Simulation summary

crystal; symmetry; system; functional; remark; result; experimental value
K₂O₆BrCl; R3m, No. 160; -; r²SCAN; -; "hole conductivity effective mass (directional harmonic mean) 2.153 m₀; mixing energy relative to KO₃Br and KO₃Cl in the R3m structure 6.968 meV atom⁻¹"; -
In2AlN3; P3m1; on the lattice of Ga2AlN3; rSCAN; -; hole conductivity effective mass (directional harmonic mean) 0.437 m₀; -
trigonal Se; P3₁21, No. 152; -; r2SCAN+D3(BJ); -; hole conductivity effective mass (directional harmonic mean) 0.391 m₀; hole mass = 1.4 m_e (trigonal, density-of-states)
Cs₃Bi; Fm3̄m, No. 225; -; GGA-PBEsol; -; hole conductivity effective mass (directional harmonic mean) 0.613 m₀; -
SnSO₅; Pnma, No. 62; on the lattice of TiSO5; r²SCAN; doubtful; hole conductivity effective mass (directional harmonic mean) 1.527 m₀; -
ordered CdTe₀.₇₅S₀.₂₅; Cm, No. 8; -; PBE+D3; -; hole conductivity effective mass (directional harmonic mean) 0.182 m₀; -
cubic CsSrCl₃; Pm3̄m, No. 221; -; GGA-PBEsol; doubtful; hole conductivity effective mass (directional harmonic mean) 2.025 m₀; -
MgV₂O₆; C2/m, No. 12; -; GGA-PBEsol; -; hole conductivity effective mass (directional harmonic mean) 3.392 m₀; -
cubic Li₃Sb; -; -; GGA-PBEsol; -; hole conductivity effective mass (directional harmonic mean) 0.277 m₀; -
Li₃Cl₂Br; P6̄m2, No. 187; -; GGA-PBE; doubtful; hole conductivity effective mass (directional harmonic mean) 0.840 m₀; -
PbSnPSb; R3m, No. 160; -; r2SCAN+D3(BJ); -; hole conductivity effective mass (directional harmonic mean) 0.269 m₀; -
InAl₂P₂N; I4̄m2, No. 119; -; GGA-PBEsol; -; "hole conductivity effective mass (directional harmonic mean) 0.186 m₀; Voigt–Reuss–Hill shear modulus 44.06 GPa; Hill-averaged Young's modulus 114.9 GPa; C11 177.6 GPa; C12 68.75 GPa"; -
LuGaAlN₃; Imm2, No. 44; -; GGA-PBE; -; hole conductivity effective mass (directional harmonic mean) 0.413 m₀; -
CsAu; Pm3̄m, No. 221; -1.2% biaxial strain in the (110) plane; RPBE+D3; -; "hole conductivity effective mass (directional harmonic mean) 0.300 m₀; strain energy 0.628 meV atom⁻¹; average in-plane stress (tensile positive) -0.163 GPa"; -
GaAl₂N₃; I4/mmm, No. 139; +1% uniaxial strain along [100]; GGA-PBE; -; hole conductivity effective mass (directional harmonic mean) 0.715 m₀; -
HgZnTe2; P3m1; -; rSCAN; -; hole conductivity effective mass (directional harmonic mean) 0.121 m₀; -